Computed values

Measurements on BAs (zincblende, F-43m) find a band gap of 1.82 eV. Calculations on wurtzite BAs (space group P63mc) with r2SCAN+D4 yield a calculated bandgap of 1.31 eV.
Calculations on Fe2PtCo2Ni2 (space group C2/m) (lattice parameters set to Fe2PtPd2Ni2 values) with PBEsol+DMFT yield a calculated bandgap of 0.00 eV.
Calculations on KSr7Ti5V3N16 (space group P4mm) with r²SCAN yield a calculated bandgap of 0.00 eV.
Calculations on Pb2MgWO6 (space group Fm-3m) with HSE yield a calculated bandgap of 3.52 eV.
Calculations on CaZrPbO5 (space group P-1) (ε = +2.4% along [100], all other strain components zero) with r²SCAN yield a calculated bandgap of 1.83 eV.
Calculations on Sr3Ce2UAs6 (space group C2/m) with HSE yield a calculated bandgap of 0.00 eV.
Calculations on NaTl3Nb4O9(PO4)2 (space group Ama2) with HSE yield a calculated bandgap of 3.73 eV.
With HSE, we obtain for Ba2DyAg5S6 (space group C2/m) (remark: 4f levels left out) a calculated bandgap of 2.22 eV.
Calculations on olivine-type NaSmGeO4 with DD-RSH-CAM (remark: 4f levels left out) yield a calculated bandgap of 7.47 eV.
With HISS, we obtain for ordered Sn0.5Ge0.5Se0.5Te0.5 (space group R3m) (ε_biax = +1.5% in the (0001) plane) a calculated bandgap of 0.84 eV.
Calculations on GeH3Cl (germyl chloride) (space group Cmc21) (ε_biax = +2% in the (001) plane) with rVV10 yield a calculated bandgap of 4.18 eV.
Calculations on BaSrScFeO6 (space group F-43m) (lattice parameters set to BaSrScTiO6 values) with GGA-PBEsol yield a calculated bandgap of 0.15 eV.
Calculations on WPd3 (space group Pm-3m) with DFT-LDA yield a calculated bandgap of 0.00 eV.
Calculations on a 2D form of ZrBrCl (space group R3m) (4 ML) with DFT-LDA yield a calculated bandgap of 0.00 eV.
With r²SCAN, we obtain for Mg2Pt5ZnSi2 (space group P4/mbm) a calculated bandgap of 0.00 eV.
Calculations on HfZrTiNi3PdAs4 (space group Pm) with HSE yield a calculated bandgap of 0.00 eV.
With HSE, we obtain for NiVAsO6 (space group P-31c) a calculated bandgap of 2.53 eV.
Calculations on a (100)-oriented surface of VO (vanadium monoxide) (space group P4/nmm) (t_film = 7.0 Å) with HISS yield a calculated bandgap of 0.00 eV.
With r2SCAN+D3(BJ), we obtain for CaMgGe2P4 (space group I-4) a calculated bandgap of 1.44 eV.
In the lab, MgBi2O6 (P42/mnm) shows an optical gap of 1.61 eV (diffuse reflectance). With r²SCAN, we obtain for MgBi2O6 (space group C2/m) a calculated bandgap of 0.35 eV.
Calculations on ordered Cd0.75Zn0.25Se0.75Te0.25 (space group Cm) with HSE yield a calculated bandgap of 1.33 eV.
Calculations on Ca2BiNbO6 (space group C2/m) with mBEEF yield a calculated bandgap of 2.17 eV.
Calculations on SmTe2I (space group Cmcm) with HSE (remark: 4f levels left out) yield a calculated bandgap of 0.88 eV.
With HSE, we obtain for Ba3Al2ThO8 (space group P-3m1) a calculated bandgap of 5.33 eV.
With HSE, we obtain for YCoNiSi2 (space group I-4m2) a calculated bandgap of 0.00 eV.
Calculations on CdPaPuO6 (space group P42nm) with r2SCAN+U yield a calculated bandgap of 1.71 eV.
With HSE, we obtain for MgNbCu4 (space group F-43m) (lattice parameters set to MgZrCu4 values) a calculated bandgap of 0.00 eV.
With r²SCAN, we obtain for Ca2SiO4 (C2S) (space group P21/c) a calculated bandgap of 5.46 eV.
Calculations on SrMo2O4 (space group P1) with r²SCAN yield a calculated bandgap of 1.09 eV.
Calculations on RbLiTlSe2 (space group C2/m) with HSE yield a calculated bandgap of 0.00 eV.
Measurements on Ga2O3 (R-3c) find a band gap of 5.1 eV (α, corundum). Calculations on α-gallium(III) oxide with CAM-B3LYP yield a calculated bandgap of 7.87 eV.
With HSE, we obtain for Ce4Te3S4 (space group C2/m) a calculated bandgap of 2.38 eV.